First-principles data

DFT (r2SCAN) predicts that Sr2BeP2 (Cmc21) has a calculated density of 3.30 g/cm³, an energy relative to competing phases of 40 meV per atom and an E_coh of 3.90 eV/atom.